Simulation summary

Q: What does r²SCAN give for the rubidium niobium oxide RbNbO3 (space group P4mm, No. 99)?
A: The volume of the conventional unit cell (5 atoms) is 81.10 Å³.

Task: estimate the PET-MAD-S 1.6 (machine-learned potential) result for BaAlSiN3 (space group P21, No. 4).
Answer: volume of the conventional unit cell (Z = 2) 152.7 Å³

Task: estimate the GGA-PBEsol result for the yttrium cobalt rhodium silicide Y2Co2RhSi (space group C2/m, No. 12).
Answer: volume of the conventional unit cell (12 atoms) 185.5 Å³ and volume per atom 15.45 Å³

Task: estimate the HSE06 result for the calcium gallium nitride CaGa2N2 (space group P-6m2, No. 187).
Answer: volume of the conventional unit cell 65.75 Å³ and number of formula units Z 1

Q: What does SevenNet-0 (machine-learned potential) give for intermetallic TiW3 (space group Cmmm, No. 65)?
A: The volume of the conventional unit cell is 130.0 Å³, the number of formula units Z is 2 and the volume per atom is 16.25 Å³.

Task: estimate the r2SCAN+rVV10 result for alpha-TiNI (space group Pmmn, No. 59).
Answer: volume of the conventional unit cell 124.9 Å³ and number of atoms in the cell 6

Q: What does r2SCAN+rVV10 give for HgSbF6 (space group P-1, No. 2)?
A: The volume of the conventional unit cell is 125.0 Å³ and the number of formula units Z is 1.

Task: estimate the PET-OMAD-S (machine-learned potential) result for Si3C2Ge (space group Imm2).
Answer: volume of the conventional unit cell 156.8 Å³ and number of atoms in the cell 12

Task: estimate the PET-MAD-S 1.6 (machine-learned potential) result for the potassium strontium mercury antimonide KSrHgSb (space group F-43m, No. 216).
Answer: volume of the conventional unit cell 533.5 Å³ and number of formula units Z 4

Task: estimate the HSEsol result for the sodium magnesium antimonide NaMgSb (space group P4/nmm, No. 129).
Answer: volume of the conventional unit cell 161.5 Å³ and number of formula units Z 2

Task: estimate the GGA-PBEsol result for marcasite IrN2.
Answer: volume of the conventional unit cell (6 atoms) 54.04 Å³ and volume per atom 9.007 Å³

Q: What does r2SCAN+rVV10 give for the cesium mercury tin selenide Cs2HgSn3Se8 (space group P212121, No. 19)?
A: The volume of the conventional unit cell (Z = 4) is 1869 Å³.

Task: estimate the PET-OMAD-S (machine-learned potential) result for intermetallic YZn5 (space group P6/mmm, No. 191).
Answer: volume of the conventional unit cell 97.38 Å³ and number of atoms in the cell 6

Q: What does GGA-PBEsol give for intermetallic ScTi4Tl5 (space group P4/mmm, No. 123)?
A: The volume of the conventional unit cell is 197.1 Å³, the number of atoms in the cell is 10 and the volume per atom is 19.71 Å³.

Task: estimate the r²SCAN result for intermetallic LaZn2Sn2 (space group I4/mmm, No. 139).
Answer: volume of the conventional unit cell 235.1 Å³ and number of formula units Z 2

Task: estimate the MS1 result for Ba2MgS2Cl2 (space group I4/mmm, No. 139).
Answer: volume of the conventional unit cell 395.2 Å³ and number of formula units Z 2

Q: What does PET-OMat-S (machine-learned potential) give for Ni2Ge (space group P63/mmc)?
A: The volume of the conventional unit cell is 71.08 Å³, the number of formula units Z is 2 and the volume per atom is 11.85 Å³.

Q: What does r²SCAN give for the calcium iridium oxide CaIrO4 (space group C2/c, No. 15)?
A: The volume of the conventional unit cell is 283.2 Å³ and the number of formula units Z is 4.

Q: What does r²SCAN give for AuGaTe2 (space group I-42d)?
A: The volume of the conventional unit cell (16 atoms) is 481.1 Å³ and the volume per atom is 30.07 Å³.

Q: What does r2SCAN+U give for CoCr3(PO4)6 (space group P1, No. 1)?
A: The volume of the conventional unit cell is 417.5 Å³ and the number of atoms in the cell is 34.

Task: estimate the r²SCAN result for ordered Sn0.375Si0.625 (space group R3m, No. 160).
Answer: volume of the conventional unit cell (hexagonal axes) 608.5 Å³, number of atoms in the cell 24 and volume per atom 25.35 Å³

Q: What does r²SCAN give for the sodium tin oxide Na4SnO4 (space group P-421c, No. 114)?
A: The volume of the conventional unit cell (18 atoms) is 247.0 Å³.

Task: estimate the HSE06 result for AgAuSnTe3 (space group Cc).
Answer: volume of the conventional unit cell 798.5 Å³ and number of atoms in the cell 24

Task: estimate the BEEF-vdW result for CTe2 (space group Pbcn, No. 60).
Answer: volume of the conventional unit cell (12 atoms) 554.8 Å³